Within r²SCAN, EuGeF₆ (Fm3̄m) is found to have a bulk modulus of 58 GPa.